Calculated properties

Compound	Symmetry	System	Functional	Remark	Result
BaSi6ON8	Imm2	Al on Si's site, site 4d at 0 0.34 0.46, in the growth that favours it most	r2SCAN with HSE06 band edges	further charges may be stable	defect formation energy of the 0 charge state for EF at the valence band edge 2.13 eV; defect formation energy of the -1 charge state for EF at the valence band edge 3.03 eV
wollastonite (CaSiO3)	P-1	P on Si's site, site 2i at 0.23 0.11 0.31, in the growth that favours it most	r2SCAN with HSE06 band edges	-	defect formation energy of the +1 charge state for EF at the valence band edge -3.15 eV; defect formation energy of the -1 charge state for EF at the valence band edge 7.12 eV
CsTeSe3	#14	I incorporated on the Se sublattice (ISe), Wyck. 4e, frac. coords 0.35 0.01 0.71, defect's lowest-energy growth limit	r2SCAN+rVV10 with HSE06 band edges	-	defect formation energy of the +1 charge state for EF at the valence band edge 0.88 eV; defect formation energy of the -1 charge state for EF at the valence band edge 1.71 eV
CuPt-ordered InGaP2	R3m	P on In's site, in the growth that favours it most	r2SCAN with HSE06 band edges	further charges may be stable	defect formation energy of the +2 charge state for EF at the valence band edge -0.11 eV; defect formation energy of the +1 charge state for EF at the valence band edge 0.50 eV; defect formation energy of the 0 charge state for EF at the valence band edge 1.48 eV
Cu2InAlTe4	#82	Si incorporated on the Al sublattice (SiAl), in the growth regime where the defect forms most readily	r2SCAN+rVV10 with HSE06 band edges	-	defect formation energy of the +1 charge state for EF at the valence band edge 0.08 eV; defect formation energy of the 0 charge state for EF at the valence band edge 1.23 eV; defect formation energy of the -1 charge state for EF at the valence band edge 2.45 eV
zirconium triselenide	#11	Cl incorporated on the Se sublattice (ClSe), Wyck. 2e, frac. coords 0.74 0.25 0.45, defect's lowest-energy growth limit	r2SCAN+rVV10 with HSE06 band edges	further charges may be stable	defect formation energy of the +1 charge state for EF at the valence band edge -0.05 eV; defect formation energy of the 0 charge state for EF at the valence band edge 0.94 eV
AgZnGaTe3	#8	vacancy on the Ag sublattice (VAg), in the growth regime where the defect forms most readily	r2SCAN+rVV10 with HSE06 band edges	-	defect formation energy of the 0 charge state for EF at the valence band edge 0.44 eV; defect formation energy of the -1 charge state for EF at the valence band edge 0.47 eV
LaBiCu2O2Se2	P4mm	Mg on La's site, in the growth that favours it most	r2SCAN with HSE06 band edges	-	defect formation energy of the 0 charge state for EF at the valence band edge 0.95 eV; defect formation energy of the -1 charge state for EF at the valence band edge 0.96 eV
C12H18Al2Cl6S2	#15	vacancy on the H sublattice (VH), Wyckoff site 8f, x = 0.05, y = 0.51, z = 0.22, chemical potentials fixed by the decomposition phases	r2SCAN+rVV10 with HSE06 band edges	-	defect formation energy of the +1 charge state for EF at the valence band edge 2.22 eV; defect formation energy of the 0 charge state for EF at the valence band edge 2.32 eV; defect formation energy of the -1 charge state for EF at the valence band edge 6.68 eV
zirconium(IV) oxide	#137	Pd incorporated on the Zr sublattice (PdZr), in the growth regime where the defect forms most readily	r2SCAN with HSE06 band edges	-	defect formation energy of the +4 charge state for EF at the valence band edge -2.24 eV; defect formation energy of the +1 charge state for EF at the valence band edge 1.25 eV; defect formation energy of the 0 charge state for EF at the valence band edge 2.40 eV; defect formation energy of the -2 charge state for EF at the valence band edge 7.92 eV; defect formation energy of the -3 charge state for EF at the valence band edge 11.82 eV
AgCuAl2O4	#187	Mg incorporated on the Al sublattice (MgAl), in the growth regime where the defect forms most readily	r2SCAN with HSE06 band edges	further charges may be stable	defect formation energy of the -1 charge state for EF at the valence band edge 1.30 eV
MgTeO4	P2/c	Sm on Mg's site, in equilibrium with the phases into which the crystal would decompose	r2SCAN with HSE06 band edges	further charges may be stable	defect formation energy of the +1 charge state for EF at the valence band edge -0.86 eV